DFT results

When Bi4SnTe7 (space group P-3m1, No. 164) is calculated with Boltzmann equation in r²SCAN+rVV10, the r2SCAN BTE coherent share of κ_lat at 300 K is 13.85 %, the lattice thermal conductivity anisotropy ratio κ_max/κ_min at 300 K (BTE, r2SCAN) is 2.86, the lowest principal lattice thermal conductivity at 300 K from the phonon Boltzmann equation with r2SCAN force constants is 0.57 W/mK, the mean relative phonon linewidth at 300 K (BTE, r2SCAN) is 2.54 % and the average lattice thermal conductivity at 300 K (r2SCAN+rVV10) is 1.29 W/mK. When FeRhPdCu (space group F-43m, No. 216) is calculated with DFT-r2SCAN, the imaginary part of the dielectric constant due to interband transitions at 3 eV is 16 and the imaginary part of the dielectric constant due to interband transitions at 5 eV is 6.3. When FrH4I3 (space group C2/m) is calculated with r²SCAN+rVV10, the cell volume per atom is 31.7 Å³/atom. When Pd5AgAu6 (space group Cmmm) is calculated with DFT-r2SCAN, the Pd 4d partial density of states at the Fermi level per eV per Pd atom is 0.46, the Ag 4d partial density of states at the Fermi level per eV per Ag atom is 0.034 and the Au 5d partial density of states at the Fermi level per eV per Au atom is 0.10.